Simulation summary

Sc2Zn6Sn3 in P-62m by r2SCAN => bulk modulus 75 GPa
NaLiYCl5 in C2/c by r²SCAN+rVV10 => ΔEf -2.38 eV/atom